Calculated properties

Task: estimate the r²SCAN result for TiSnO₄ in I4₁md, tetragonal (remark: signs depend on the cell's orientation).
Answer: electro-optic coefficient r51 -4.49 pm/V, electro-optic coefficient r13 1.74 pm/V and electro-optic coefficient r33 -1.44 pm/V

Q: What does r²SCAN and r²SCAN+rVV10 give for SrCaTeSe in R3m (remark: signs depend on the cell's orientation)?
A: The electro-optic coefficient r33 is 0.41 pm/V, the electro-optic coefficient r13 is 0.11 pm/V, the electro-optic coefficient r22 is 0.07 pm/V and the electro-optic coefficient r51 is 0.06 pm/V.

Q: What does r²SCAN give for TiAuIn in F-43m (remark: signs depend on the cell's orientation)?
A: The electro-optic coefficient r41 is -0.68 pm/V.

Task: estimate the r²SCAN result for Sc₄Ti₃O₁₂ in P1, triclinic (remark: signs depend on the cell's orientation).
Answer: electro-optic coefficient r61 1.54 pm/V, electro-optic coefficient r51 -0.92 pm/V, electro-optic coefficient r53 -0.88 pm/V, electro-optic coefficient r13 0.84 pm/V, electro-optic coefficient r43 -0.49 pm/V and electro-optic coefficient r32 0.40 pm/V